compound; space group; case; theory; result
MgCd2Se3; Imm2; (100) surface, ending in MgCd2Se3 over MgCd2Se3; r²SCAN+rVV10; surface energy per unit area 0.53 J m-2
Nb₅Sb₄(110) surface; I4/m, No. 87; Sb termination above Nb; r²SCAN; change in distance of the outermost Sb atoms from the slab midplane on relaxation 0.02 angstrom